DFT results

## interface between Au(111) and BaO-terminated cubic perovskite-structured BaSnO3(001)
r²SCAN+rVV10 results
interfacial separation: 2.91 Å

## C12H10AgN5O3 [P-1]
r²SCAN+rVV10 shifted to the HSE06 gap results
direct absorption onset at α = 1 μm⁻¹: 3.91 eV
computed offset of the absorption onset above the band gap: 0.02 eV
direct absorption onset at α = 10 μm⁻¹: 4.25 eV
direct absorption coefficient at 589 nm: 0.00 per μm
theoretical maximum power conversion efficiency of a 0.5 μm thick solar cell from direct absorption: 0.1 %

## double-layer TaOI2
r²SCAN+rVV10 results
remark: this method failed a lab check: normal stiffness
out-of-plane interlayer force constant per unit area: 39.5 GPa/nm

## cubic La2O3 [Ia-3], Mo_La (site 1 of 2), 1 in every 16 substituted
DFT (PBEsol) results
net spin magnetization integrated over the cell: 3 μB
maximum spin magnetic moment on a single atom: 1.869 μB

## Y2Fe5Ni3B2 [P6mm]
r2SCAN meta-GGA results
mean atomic volume: 12.9 Å^3/atom

## YSc3Pd8Sn4 [R-3m]
r2SCAN meta-GGA results
real relative permittivity (n² − k²) at 633 nm: -4.5
imaginary dielectric function ε2(633 nm): 12

## Sr2Ni4Ga3 [Cmce]
r2SCAN meta-GGA results
bare intraband plasma frequency ħω_p: 3.23 eV
smallest principal Drude plasma energy ħω_p: 3.08 eV
energy of the lowest plasmon mode: 13.11 eV
−ε1/ε2 at 633 nm: 0.34
solar absorptance αs (opaque): 39 %
fraction of daylight transmitted by a 10-nm-thick film: 30 %

## YbOCl [R-3m]
r²SCAN+rVV10 results
rms vibrational amplitude of ytterbium in the c direction at 298 K: 0.085 Å
rms thermal displacement of Yb atoms normal to the c axis at 298 K: 0.068 Å
rms vibrational amplitude of oxygen in the c direction at 298 K: 0.090 Å
rms thermal displacement of O atoms normal to the c axis at 298 K: 0.077 Å
rms vibrational amplitude of chlorine in the c direction at 298 K: 0.092 Å
rms thermal displacement of Cl atoms normal to the c axis at 298 K: 0.096 Å

## MgV2O4 [I41/amd], Nb_Mg, 1 in every 4 substituted
r2SCAN meta-GGA results
remark: not the ground state
length of lattice vector a: 5.920 Å
cell parameter along the c axis: 8.669 Å
doped-site bond distance d_avg, averaged over the 4 nearest neighbours: 1.925 Å
change in cell volume per atom: 2.846 %

## Cs2AlP3O10 [P21/c], T = 300 K
r2SCAN meta-GGA results
a-axis lattice thermal conductivity of a single 100 nm grain: 0.42 W m-1 K-1
κL ∥ b (within one 100 nm grain): 0.63 W m-1 K-1
grain-interior phonon thermal conductivity parallel to c at 100 nm grain size: 0.87 W m-1 K-1

## HfPt5 [Cmmm]
r2SCAN meta-GGA results
ρλ along the worst axis: 15.1 ×10⁻¹⁶ Ω m²

## cubic ScPd3(111)/hexagonal Mg(0001)
r²SCAN+rVV10 results
ideal work of separation (W_sep): 2.71 J/m²
shortest distance across the interface: 2.50 Å
contact potential difference (CPD): 0.643 eV

## B20 CoSi [P213], Ca in dilute solid solution
r2SCAN meta-GGA results
remark: it replaces Si; with a chemical potential of -0.96 eV for the replaced atom
impurity solution energy relative to its pure element: 3.14 eV

## Ag2SnSe2 [C2/c]
r²SCAN+rVV10 results
real relative permittivity (n² − k²) at 633 nm: 11
imaginary dielectric function ε2(633 nm): 27

## Mn2FeIn [F-43m]
MACE-MPA-0 (machine-learned potential) results
remark: not the ground state
G_Hill: 29.71 GPa
VRH Young's modulus: 81.14 GPa
elastic stiffness c11: 105.3 GPa
elastic stiffness c12: 98.36 GPa
elastic stiffness c44: 83.14 GPa
VRH Poisson's ratio: 0.366

## SnS, 2D form, in the SnSe lattice
DFT (PBEsol) results
E_vac − E_VBM: 4.91 eV

## Ac3FeGa2O9 [P-3m1]
r²SCAN+U results
magnetic moment per atom: 0.00 μB per atom

## MgAlGaTe4 [C2]
DFT (PBEsol) results
hole effective mass (harmonic mean over directions): 0.320 m_0
formation energy referenced to the I-4 phases of MgGa2Te4 and MgAl2Te4: 2.634 meV/atom

## Hf2Zr2CN3 [R-3m]
r2SCAN meta-GGA results
ΔEf: -1.75 eV/atom

## NbPt2Co [P4/mmm]
DFT (PBEsol) results
ΔEf: -0.50 eV/atom

## CaCuP2 [Fmm2]
r2SCAN meta-GGA results
R(450 nm): 33 %
R(550 nm): 36 %
R(633 nm): 39 %
R(650 nm): 39 %

## MgAg12Al3 [P4/mmm]
r2SCAN meta-GGA results
ρλ along the worst axis: 11.1 ×10⁻¹⁶ Ω m²

## Cd2GeAs4 [Pnma]
HSE06+SOC results
intrinsic a-axis thermopower at 600 K: -151 uV/K
intrinsic a-axis thermopower at 900 K: 26 uV/K
thermoelectric power of the undoped crystal parallel to the b axis at 600 K: -327 uV/K
thermoelectric power of the undoped crystal parallel to the b axis at 900 K: -277 uV/K
thermopower S (undoped, c direction, 600 K): -375 uV/K
thermopower S (undoped, c direction, 900 K): -261 uV/K

## ZnIn2SnSb4 [I-42m]
r²SCAN+rVV10 results
minimum zinc–antimony bond distance d_min: 2.64 Å
minimum indium–antimony bond distance d_min: 2.81 Å
minimum tin–antimony bond distance d_min: 2.83 Å